Calculated properties

PBEsol run on NaCuS (P4/nmm) finished: volume of the unit cell = 97.98 Å³, number of formula units Z = 2
PBEsol run on ScGe3O6H3 (R3m, #160) finished: cell volume V (hexagonal axes, 39 atoms) = 526.4 Å³
LDA+U run on VSnO2 (R-3m, #166) finished: cell volume V (hexagonal axes, Z = 3) = 159.3 Å³
r2SCAN run on Sr4Zn3Ga (Pmm2, #25) finished: volume of the conventional unit cell (8 atoms) = 249.4 Å³
BEEF-vdW run on MgCu2 (Fd-3m) finished: unit cell volume (24 atoms) = 360.7 Å³
r²SCAN+rVV10 run on RaBa2Br6 (Immm, #71) finished: unit cell volume = 691.2 Å³, number of formula units Z = 2
r2SCAN run on TmTl7 (Fm-3m, #225) finished: unit cell volume = 892.5 Å³, number of formula units Z = 4
r2SCAN run on KBiSe2 (P4/mbm, #127) finished: conventional cell volume (8 atoms) = 239.3 Å³
HSE06 run on BaLu2O4 (Fd-3m) finished: unit cell volume (Z = 8) = 942.0 Å³
PBE run on C15 ZrMo2 finished: volume of the unit cell (24 atoms) = 441.1 Å³
MACE-MPA-0 (machine-learned potential) run on CuAuAg4 (C2/m, #12) finished: unit cell volume (12 atoms) = 205.4 Å³
r²SCAN+U run on LiCoTiBr6 (C2) finished: volume of the unit cell (18 atoms) = 485.5 Å³
OFR2 run on Bi4As3Se (Pm, #6) finished: unit-cell volume = 218.2 Å³, number of atoms in the cell = 8, volume per atom = 27.28 Å³
MACE-MPA-0+D3(BJ) (machine-learned potential) run on Ba2ZrTiO6 (P4/mmm, #123) finished: volume of the unit cell (10 atoms) = 139.8 Å³, volume per atom = 13.98 Å³
r²SCAN+U+rVV10 run on K2NaVI6 (R-3, #148) finished: cell volume (hexagonal axes, Z = 3) = 1137 Å³
vdW-DF3-opt1 run on MgZn3O4 (Pm, #6) finished: conventional cell volume (8 atoms) = 94.38 Å³